When YTiSi [P4/nmm] is calculated with PBEsol+U, the total magnetic moment is 0.00 μB/formula unit.
We ran r2SCAN0 on triclinic Al7NiY8O24 [P-1, no. 2] (remark: the magnetic order is undecided) and found that its total magnetic moment is 1.00 μB/formula unit.
We ran PBE on monoclinic RuSnS [P2_1/c, no. 14] and found that its total magnetic moment is 0.00 μB/formula unit.
When ThTe [Pm-3m] is calculated with r2SCAN+rVV10, the total magnetic moment is 0.00 μB/formula unit.
We ran rev-vdW-DF2 on PdPtSe2 [R3m] and found that its total magnetic moment is 0.00 μB/formula unit.
When Sr2Rh3Bi4 [Fmmm] is calculated with r2SCAN+rVV10, the total magnetic moment is 0.71 μB/formula unit.
We ran r2SCAN on orthorhombic RhRu3SrCsAs4 [Pmm2, no. 25] and found that its total magnetic moment is 0.00 μB/formula unit.
When tetragonal AlMn2V [I4/mmm, no. 139] is calculated with LDA (remark: doubtful; another spin order may be lower), the total magnetic moment is 3.90 μB/formula unit.
We ran LDA on orthorhombic Co2Ge [Pnma, no. 62] and found that its total magnetic moment is 0.46 μB/formula unit.
When orthorhombic CrSBr [Pmmn, no. 59] is calculated with r2SCAN+rVV10 (remark: the magnetic order is undecided), the total magnetic moment is 3.0 μB/formula unit.
We ran HSE06 on LiCaAlF6 [P312] and found that its total magnetic moment is 0.00 μB/formula unit.
We ran PBEsol on hexagonal MnNbAs [P-62m, no. 189] (remark: not the ground state; doubtful: the cell's symmetry or starting geometry may have kept it from a lower structure) and found that its total magnetic moment is 1.41 μB/formula unit.
When rhombohedral WTe2 [R3m, no. 160] is calculated with r2SCAN+D4, the total magnetic moment is 0.00 μB/formula unit.
When cubic MgMnIn2F6 [Fm-3m, no. 225] is calculated with OFR2 (remark: another spin order may be lower), the total magnetic moment is 5.0 μB/formula unit.
We ran r2SCAN on monoclinic Ti5La2O13 [C2, no. 5] and found that its total magnetic moment is 0.00 μB/formula unit.
We ran r2SCAN on avogadrite (KBF4) [Pnma, no. 62] and found that its total magnetic moment is 0.00 μB/formula unit.
When AlSbO4 [P2/c] is calculated with r2SCAN+rVV10, the total magnetic moment is 0.00 μB/formula unit.
When trigonal Ni9Ta2Mg [P-3m1, no. 164] is calculated with PBEsol, the total magnetic moment is 0.00 μB/formula unit.
We ran rVV10 on LaMnSi [P4/nmm] and found that its total magnetic moment is 1.86 μB/formula unit.
When hexagonal ZrY3Sb5 [P6_3/mcm, no. 193] is calculated with r2SCAN, the total magnetic moment is 0.00 μB/formula unit.
When Sb4Se3S3 [Pmc21] is calculated with r2SCAN+rVV10, the total magnetic moment is 0.00 μB/formula unit.
When rock-salt MnO [Fm-3m, no. 225] is calculated with optB88-vdW (remark: in its own antiferromagnetic order), the total magnetic moment is 0.00 μB/formula unit.
We ran revTPSS on trigonal PdFe5 [P-3m1, no. 164] and found that its total magnetic moment is 13.91 μB/formula unit.
We ran r2SCAN+rVV10 on tetragonal ScFeBr [P4/nmm, no. 129] (remark: the magnetic order is undecided) and found that its total magnetic moment is 0.00 μB/formula unit.
When LaNbSn2 [Pmmm] is calculated with r2SCAN, the total magnetic moment is 0.00 μB/formula unit.
When tetragonal Pd2CeAs2 [I4/mmm, no. 139] is calculated with r2SCAN (remark: the magnetic order is undecided), the total magnetic moment is 1.0 μB/formula unit.
We ran r2SCAN on trigonal Al7La2 [P-3m1, no. 164] and found that its total magnetic moment is 0.00 μB/formula unit.
When tetragonal Al2PtCo [P4/mmm, no. 123] is calculated with LDA, the total magnetic moment is 0.56 μB/formula unit.
We ran MVS on trigonal Ni5Co2Fe3 [P3m1, no. 156] (remark: another spin order may be lower) and found that its total magnetic moment is 15.26 μB/formula unit.
We ran r2SCAN+rVV10 on monoclinic PdH2S4 [C2/m, no. 12] and found that its total magnetic moment is 0.00 μB/formula unit.
When LiRhAl2 [Fm-3m] is calculated with r2SCAN, the total magnetic moment is 0.00 μB/formula unit.
We ran HSEsol on tetragonal WAl2O6 [P4_2/mnm, no. 136] and found that its total magnetic moment is 0.00 μB/formula unit.